According to r²SCAN, monoclinic Pd₈AsS₂ (C2/m, no. 12) has an energy above hull (E_hull) of 110 meV per atom, a cohesive energy of the solid of 4.00 eV atom⁻¹, a DOS at the Fermi level of 0.57 per eV per atom, a bare electronic specific heat coefficient γ of 14.7 mJ/(mol K²) and a mass per unit volume of 9.82 g/cc.
According to r2SCAN+rVV10, rock-salt BaS has a constant-volume heat capacity (Cv, 50 K) of 19.8 J/(mol K), a constant-volume heat capacity (Cv, 100 K) of 36.4 J/(mol K), a constant-volume heat capacity (Cv, 200 K) of 45.8 J/(mol K), a constant-volume heat capacity (Cv, 298 K) of 48.0 J/(mol K), a constant-volume heat capacity (Cv, 600 K) of 49.4 J/(mol K) and a constant-volume heat capacity (Cv, 1000 K) of 49.8 J/(mol K). Experimentally, it has a heat capacity of 49.4 J/(mol K) (298.15 K).
At the PET-MAD, harmonic, on a structure that the potential relaxed and DFT didn't level, BaSr3Pt5 (Cmcm) shows an upper-to-lower edge frequency ratio of the lowest phonon band gap (machine-learning potential, 1 if no gap) of 1, a ZPE (MLIP) of 18.0 meV per atom and a vibrational contribution to the entropy at T = 298 K (ML potential) of 418.5 J/(mol K).
At the r²SCAN level, tetragonal Ga₃La₅ (I4/mcm, no. 140) shows an energy above hull (E_hull) of 27 meV per atom, a cohesive energy of the solid of 4.05 eV atom⁻¹, a DOS at the Fermi level of 0.82 per eV per atom, a bare electronic specific heat coefficient γ of 15.44 mJ/(mol K²) and a mass per unit volume of 6.31 g/cc.
At the r²SCAN level, tetragonal Sn₃Ir₄NiLa₂ (P4̄m2, no. 115) shows an energy above hull (E_hull) of 88 meV per atom, a cohesive energy of the solid of 5.63 eV atom⁻¹, a DOS at the Fermi level of 0.52 per eV per atom, a bare electronic specific heat coefficient γ of 12.3 mJ/(mol K²), a mass per unit volume of 11.64 g/cc and an E_form (SOC) of -0.533 eV atom⁻¹.
According to r²SCAN, cubic Co₃Ge (Fm3̄m, no. 225) has an energy above hull (E_hull) of 34 meV per atom, a cohesive energy of the solid of 4.53 eV atom⁻¹, a DOS at the Fermi level of 0.74 per eV per atom, a bare electronic specific heat coefficient γ of 6.96 mJ/(mol K²) and a mass per unit volume of 9.18 g/cc.
At the r²SCAN level, monoclinic Ag₂NiCa₆ (P2₁/c, no. 14) shows an energy above hull (E_hull) of 47 meV per atom, a cohesive energy of the solid of 2.68 eV atom⁻¹, a DOS at the Fermi level of 0.54 per eV per atom, a bare electronic specific heat coefficient γ of 11.52 mJ/(mol K²) and a mass per unit volume of 3.07 g/cc.
According to r²SCAN, monoclinic GaAu₂Ca₈ (Cm, no. 8) has an energy above hull (E_hull) of 80 meV per atom, a cohesive energy of the solid of 2.80 eV atom⁻¹, a DOS at the Fermi level of 0.56 per eV per atom, a bare electronic specific heat coefficient γ of 14.6 mJ/(mol K²), a mass per unit volume of 3.71 g/cc and an E_form (SOC) of -0.412 eV atom⁻¹.
At the PBEsol+DMFT level, tetragonal NiV (P4/mmm, no. 123) (under uniaxial strain of +1% in the [001] direction, other dimensions fixed) shows a Sommerfeld coefficient γ of 6.118 mJ/(mol K²).
At the r²SCAN level, IrPt2B2 (C2/m) shows an energy above hull (E_hull) of 75 meV per atom, a cohesive energy of the solid of 6.37 eV atom⁻¹, a DOS at the Fermi level of 0.28 per eV per atom, a bare electronic specific heat coefficient γ of 3.35 mJ/(mol K²), a mass per unit volume of 16.47 g/cc and an E_form (SOC) of -0.169 eV atom⁻¹.
At the r2SCAN+rVV10 level, monoclinic La₆SbTe₃S₂ (C2/m, no. 12) shows an energy above hull (E_hull) of 33 meV per atom, a cohesive energy of the solid of 5.47 eV atom⁻¹, a DOS at the Fermi level of 0.48 per eV per atom, a bare electronic specific heat coefficient γ of 13.4 mJ/(mol K²), a mass per unit volume of 6.26 g/cc and an E_form (SOC) of -1.979 eV atom⁻¹.
According to PBEsol+DMFT, Hf2Mn (I4/mmm) has a Sommerfeld coefficient γ of 14.907 mJ/(mol K²).
According to PBEsol+DMFT, tetragonal Al₃Rh₂Nb (P4/mmm, no. 123) has a Sommerfeld coefficient γ of 6.564 mJ/(mol K²).
At the PBEsol+DMFT level, trigonal Nb₅HfC₃N₃ (P3m1, no. 156) shows a Sommerfeld coefficient γ of 11.38 mJ/(mol K²).
At the r2SCAN+DMFT at 600 K with a fixed double counting level, rhombohedral Ti₈C₃N₂ (R3̄m, no. 166) (double counting: fixed, bands: r2scan, kelvin: 600) shows a DMFT magnetic-ion character of the band-edge states (lesser of the two edge values, 0 if there is no gap or a broad band defines it) of 0.00 % and an electronic heat capacity coefficient by DMFT of 16 mJ/(mol K²).
According to r²SCAN, trigonal PtIr₂La₆ (P3̄1m, no. 162) has an energy above hull (E_hull) of 34 meV per atom, a cohesive energy of the solid of 5.56 eV atom⁻¹, a DOS at the Fermi level of 0.76 per eV per atom, a bare electronic specific heat coefficient γ of 16.11 mJ/(mol K²), a mass per unit volume of 7.70 g/cc and an E_form (SOC) of -0.701 eV atom⁻¹.
According to r²SCAN, NASICON-type TlTi₂P₃O₁₂ has a phonon entropy Sph(50 K) of 38 J/(mol K), a phonon entropy Sph(100 K) of 97 J/(mol K), a phonon entropy Sph(200 K) of 220 J/(mol K), a phonon entropy Sph(298 K) of 326 J/(mol K), a phonon entropy Sph(600 K) of 569 J/(mol K) and a phonon entropy Sph(1000 K) of 778 J/(mol K).
According to PET-MAD, harmonic, on a structure that the potential relaxed and DFT didn't, ScC3Bi4 (P3) has an upper-to-lower edge frequency ratio of the lowest phonon band gap (machine-learning potential, 1 if no gap) of 1, a ZPE (MLIP) of 72.3 meV per atom and a vibrational contribution to the entropy at T = 298 K (ML potential) of 278.4 J/(mol K).
At the r²SCAN level, rhombohedral Rh₂Ni₇La₃ (R3̄m, no. 166) shows an energy above hull (E_hull) of 98 meV per atom, a cohesive energy of the solid of 4.91 eV atom⁻¹, a DOS at the Fermi level of 0.69 per eV per atom, a bare electronic specific heat coefficient γ of 19.6 mJ/(mol K²) and a mass per unit volume of 9.09 g/cc.
At the r²SCAN level, cubic AlRhFeTi (F4̄3m, no. 216) shows a constant-volume heat capacity (Cv, 50 K) of 8.4 J/(mol K), a constant-volume heat capacity (Cv, 100 K) of 38.8 J/(mol K), a constant-volume heat capacity (Cv, 200 K) of 75.2 J/(mol K), a constant-volume heat capacity (Cv, 298 K) of 87.6 J/(mol K), a constant-volume heat capacity (Cv, 600 K) of 96.4 J/(mol K) and a constant-volume heat capacity (Cv, 1000 K) of 98.4 J/(mol K).
At the r²SCAN level, tetragonal Zn₄BaGe₃ (P4/mmm, no. 123) shows an energy above hull (E_hull) of 33 meV per atom, a cohesive energy of the solid of 2.71 eV atom⁻¹, a DOS at the Fermi level of 0.22 per eV per atom, a bare electronic specific heat coefficient γ of 4.08 mJ/(mol K²) and a mass per unit volume of 6.39 g/cc.
According to r2SCAN+rVV10, monoclinic SnCdAg₂S₄ (Pm, no. 6) has a constant-volume heat capacity (Cv, 50 K) of 79.2 J/(mol K), a constant-volume heat capacity (Cv, 100 K) of 126.4 J/(mol K), a constant-volume heat capacity (Cv, 200 K) of 171.2 J/(mol K), a constant-volume heat capacity (Cv, 298 K) of 185.6 J/(mol K), a constant-volume heat capacity (Cv, 600 K) of 196.0 J/(mol K) and a constant-volume heat capacity (Cv, 1000 K) of 198.4 J/(mol K).
According to r²SCAN, orthorhombic CoHfB₄ (Cmmm, no. 65) has an energy above hull (E_hull) of 24 meV per atom, a cohesive energy of the solid of 6.58 eV atom⁻¹, a DOS at the Fermi level of 0.33 per eV per atom, a bare electronic specific heat coefficient γ of 4.62 mJ/(mol K²), a mass per unit volume of 9.06 g/cc and an E_form (SOC) of -0.605 eV atom⁻¹.
At the r2SCAN+rVV10 level, triclinic HgH₂F₁₄As₂ (P1̄, no. 2) shows a phonon entropy Sph(50 K) of 65 J/(mol K), a phonon entropy Sph(100 K) of 156 J/(mol K), a phonon entropy Sph(200 K) of 312 J/(mol K), a phonon entropy Sph(298 K) of 439 J/(mol K), a phonon entropy Sph(600 K) of 714 J/(mol K) and a phonon entropy Sph(1000 K) of 937 J/(mol K).
At the r²SCAN level, tetragonal Ga₃ZnBa (I4mm, no. 107) shows an energy above hull (E_hull) of 13 meV per atom, a cohesive energy of the solid of 2.85 eV atom⁻¹, a DOS at the Fermi level of 0.39 per eV per atom, a bare electronic specific heat coefficient γ of 4.55 mJ/(mol K²) and a mass per unit volume of 6.19 g/cc.
According to r²SCAN, orthorhombic Al₃Ni (Cmcm, no. 63) has an energy above hull (E_hull) of 47 meV per atom, a cohesive energy of the solid of 4.22 eV atom⁻¹, a DOS at the Fermi level of 0.29 per eV per atom, a bare electronic specific heat coefficient γ of 2.76 mJ/(mol K²) and a mass per unit volume of 4.02 g/cc. Experimentally, Al3Ni (Pnma) has a density of 3.957 g/cm³ (X-ray).
At the r2SCAN+rVV10 level, tetragonal Cu₂TlK₂Cl₇ (I4/mmm, no. 139) shows an energy above hull (E_hull) of 15 meV per atom, a cohesive energy of the solid of 3.18 eV atom⁻¹, a DOS at the Fermi level of 0.21 per eV per atom, a bare electronic specific heat coefficient γ of 6.0 mJ/(mol K²), a mass per unit volume of 3.87 g/cc and an E_form (SOC) of -1.360 eV atom⁻¹.
According to r²SCAN, fcc Ca has an isotropically averaged linear thermal expansion coefficient (TEC) at 300 K of 18.41 ppm/°C, a thermodynamic Grüneisen parameter γth at 300 K of 1.032, an isobaric heat capacity at 300 K of 25.48 J/(mol K) and a third-law entropy at 298.15 K of 42.26 J/(mol K). Measurements on it find a linear thermal expansion coefficient of 21.6 10⁻⁶/K (fcc), a Grüneisen parameter of 1.16 (from cV/beta extrapolated to 0 K), a heat capacity of 25 J/(mol K) (fcc, 298 K) and a standard entropy of 41.6 J/(mol K) (fcc, 298 K).
At the GGA-PBEsol level, cubic TaTiBa₂O₆ (Fm3̄m, no. 225) shows a lowest zone-center optical phonon frequency (negative if imaginary) of 123.2 cm⁻¹, an isotropically averaged linear thermal expansion coefficient (TEC) at 300 K of 7.767 ppm/°C, a thermodynamic Grüneisen parameter γth at 300 K of 1.628, an isobaric heat capacity at 300 K of 206.5 J/(mol K) and a third-law entropy at 298.15 K of 218.1 J/(mol K).
At the r²SCAN level, orthorhombic Sn₅Pd₃Ba₂ (Ibam, no. 72) shows an energy above hull (E_hull) of 3 meV per atom, a cohesive energy of the solid of 3.98 eV atom⁻¹, a DOS at the Fermi level of 0.38 per eV per atom, a bare electronic specific heat coefficient γ of 8.9 mJ/(mol K²), a mass per unit volume of 7.72 g/cc and an E_form (SOC) of -0.708 eV atom⁻¹.
According to PBEsol+DMFT, triclinic Ag₂CoSb₈ (P1̄, no. 2) has a Sommerfeld coefficient γ of 12.57 mJ/(mol K²).
According to r2SCAN, harmonic, at constant volume, Zr3NbRu4B8 (Pm) has a r2SCAN harmonic phonon heat capacity at 298 K of 294 J/(mol K).